{"formula": "SnMgCTe", "sg": "No. 160", "xc": "PET-OMat-S (machine-learned potential)", "unit cell volume (hexagonal axes, 12 atoms) [Å³]": 281.6, "volume per atom [Å³]": 23.47}
{"formula": "Mn₂CoO₆", "sg": "No. 64", "xc": "r2SCAN+U+rVV10", "cell volume V [Å³]": 375.5, "number of atoms in the cell": 36}
{"formula": "corundum-type V2O3", "sg": "R-3c", "xc": "PET-OMATPES (a learned potential that was trained on r2SCAN), at its own relaxed structure and not DFT's", "cell volume (hexagonal axes, Z = 6) [Å³]": 300.3}
{"formula": "LaTiCu2Ga", "sg": "I-4m2", "xc": "MS-PBEl", "unit-cell volume [Å³]": 185.4, "number of formula units Z": 2}
{"formula": "AlGa₃Se₄", "sg": "No. 156", "xc": "r2SCAN", "volume of the unit cell [Å³]": 205.9, "number of formula units Z": 1}
{"formula": "Sr₄H₃F₅", "sg": "No. 215", "xc": "PET-MAD-S 1.6 (machine-learned potential)", "unit cell volume (Z = 1) [Å³]": 194.0}
{"formula": "TiSi₅C₆", "sg": "No. 156", "xc": "LDA", "unit cell volume (Z = 1) [Å³]": 127.0}
{"formula": "PbF3", "sg": "P1", "xc": "r2SCAN", "unit cell volume [Å³]": 118.3, "number of atoms in the cell": 8}
{"formula": "HgIn2Te4", "sg": "I-42m", "xc": "LAK", "unit cell volume [Å³]": 538.3, "number of atoms in the cell": 14, "volume per atom [Å³]": 38.45}
{"formula": "SiBS₄", "sg": "No. 1", "xc": "r2SCAN+rVV10", "unit-cell volume (12 atoms) [Å³]": 285.1, "volume per atom [Å³]": 23.76}
{"formula": "Gd₂CCl", "sg": "No. 166", "xc": "PBEsol", "unit cell volume (hexagonal axes, 12 atoms) [Å³]": 230.7}
{"formula": "Nb2SiN", "sg": "P4/mmm", "xc": "revPBE", "conventional cell volume [Å³]": 57.00, "number of formula units Z": 1, "volume per atom [Å³]": 14.25}
{"formula": "MoN2", "sg": "I-42d", "xc": "r2SCAN+rVV10", "volume of the unit cell (Z = 4) [Å³]": 286.7}
{"formula": "TiCd₂SiO₆", "sg": "No. 225", "xc": "r2SCAN+D3(BJ)", "cell volume (Z = 4) [Å³]": 402.1}
{"formula": "InCuTe₂", "sg": "No. 12", "xc": "PBE", "conventional cell volume (8 atoms) [Å³]": 203.1, "volume per atom [Å³]": 25.39}
{"formula": "InY₂La", "sg": "No. 123", "xc": "r2SCAN", "unit cell volume [Å³]": 121.9, "number of atoms in the cell": 4}